GeSi₄C₄Sn (I4̄, #82) | mBEEF | cell volume V: 260.3 Å³ | number of formula units Z: 2 | volume per atom: 13.01 Å³
Ta₃SnS₈ (Imm2, #44) | DFT-LDA | volume of the unit cell (24 atoms): 445.5 Å³